Crystal	Space group	Method	Result
Al1 Ni1 Y4	F4̄3m, No. 216	r2SCAN meta-GGA	Y–Ni nearest-neighbor distance 2.79 Å; minimum Al–Al interatomic distance 2.93 Å; Y–Al nearest-neighbor distance 3.29 Å
Fe1 Mn1	P4/mmm, No. 123	r2SCAN meta-GGA	minimum Fe–Fe interatomic distance 2.50 Å; minimum Mn–Mn interatomic distance 2.50 Å
Br2 Cl4 Cr1 Cs2	Fmmm, No. 69	r2SCAN+U+rVV10	Cr–Cl nearest-neighbor distance 2.34 Å; Cr–Br nearest-neighbor distance 2.49 Å; Cs–Cl nearest-neighbor distance 3.49 Å
Ag1 Al4 La2 Pd3	P4̄m2, No. 115	r2SCAN meta-GGA	Pd–Al nearest-neighbor distance 2.50 Å; Ag–Al nearest-neighbor distance 2.58 Å; La–Al nearest-neighbor distance 3.38 Å